First-principles data

Within r2SCAN with HSE06 band edges, a N-on-In antisite in ordered In0.25Ga0.75N (space group Cm, monoclinic) is found to have a number of unpaired electrons in the +2 charge state of 0.00, a number of unpaired electrons in the +1 charge state of 1 and a number of unpaired electrons in the 0 charge state of 0.00.
Within r2SCAN+rVV10 with HSE06 band edges, H vacancy in C8H12Br2O4 (space group P21/c) (site 4e at 0.31 0.06 0.48) is found to have a number of unpaired electrons in the +1 charge state of 0.00, a number of unpaired electrons in the 0 charge state of 1 and a number of unpaired electrons in the -1 charge state of 0.00.
K substituting for Ba in Y2BaO4 (space group Pnma, orthorhombic) was studied in r2SCAN with HSE06 band edges, where its number of unpaired electrons in the +1 charge state equals 0.00, its number of unpaired electrons in the 0 charge state equals 1 and its number of unpaired electrons in the -1 charge state equals 0.00.
Ti substituting for Nb in R-Nb2O5 was studied in r2SCAN with HSE06 band edges (remark: further charges may be stable), where its number of unpaired electrons in the +2 charge state equals 1, its number of unpaired electrons in the +1 charge state equals 0.00 and its number of unpaired electrons in the -1 charge state equals 0.00.
F substituting for O in CuAsO4 (space group C2/m, monoclinic) (Wyckoff 4i, at 0.15 0 0.59 in direct coordinates) was studied in r2SCAN+rVV10 with HSE06 band edges (remark: further charges may be stable), where its number of unpaired electrons in the +1 charge state equals 0.00 and its number of unpaired electrons in the 0 charge state equals 1.
N substituting for O in Be2Na4K2O5 (space group P42/mnm, tetragonal) (on the 8j site with fractional coordinates 0.23, 0.23, 0.36) was studied in r2SCAN with HSE06 band edges, where its number of unpaired electrons in the +1 charge state equals 0.00, its number of unpaired electrons in the 0 charge state equals 1 and its number of unpaired electrons in the -1 charge state equals 0.00.
Within r2SCAN+rVV10 with HSE06 band edges, a vacant Zn site in AlZn2AgTe4 (space group I-42m, tetragonal) is found to have a number of unpaired electrons in the -1 charge state of 1 and a number of unpaired electrons in the -2 charge state of 0.00.
Co on Al's site in Al2CS (space group I-42d) was studied in r2SCAN with HSE06 band edges, where its number of unpaired electrons in the 0 charge state equals 4 and its number of unpaired electrons in the -1 charge state equals 3.
Within r2SCAN+rVV10 with HSE06 band edges, Cr substituting for Te in beta-Tl2TeO3 is found to have a number of unpaired electrons in the +2 charge state of 0.00, a number of unpaired electrons in the +1 charge state of 1, a number of unpaired electrons in the 0 charge state of 0.00, a number of unpaired electrons in the -1 charge state of 1 and a number of unpaired electrons in the -2 charge state of 2.
K substituting for Ba in BaCl2·H2O (space group Pnma, orthorhombic) was studied in r2SCAN with HSE06 band edges (remark: further charges may be stable), where its number of unpaired electrons in the 0 charge state equals 1 and its number of unpaired electrons in the -1 charge state equals 0.00.
K substituting for Ba in ordered Ba0.25Sr0.75O (space group Cmmm, orthorhombic) was studied in r2SCAN with HSE06 band edges (remark: further charges may be stable), where its number of unpaired electrons in the 0 charge state equals 1 and its number of unpaired electrons in the -1 charge state equals 0.00.
Si on Se's site in SiSe2 (space group I-42d) was studied in r2SCAN+rVV10 with HSE06 band edges, where its number of unpaired electrons in the +2 charge state equals 0.00, its number of unpaired electrons in the +1 charge state equals 1, its number of unpaired electrons in the 0 charge state equals 0.00, its number of unpaired electrons in the -1 charge state equals 1 and its number of unpaired electrons in the -2 charge state equals 0.00.
S substituting for F in YCN2F (space group P21/m, monoclinic) was studied in r2SCAN with HSE06 band edges (remark: further charges may be stable), where its number of unpaired electrons in the +1 charge state equals 0.00, its number of unpaired electrons in the 0 charge state equals 1 and its number of unpaired electrons in the -1 charge state equals 0.00.
Within r2SCAN with HSE06 band edges, Cl substituting for O in Ca2Se3O8 (space group P-1, triclinic) (Wyckoff 2i, at 0.25 0.07 0.96 in direct coordinates) is found to have a number of unpaired electrons in the +1 charge state of 0.00, a number of unpaired electrons in the 0 charge state of 1 and a number of unpaired electrons in the -1 charge state of 0.00.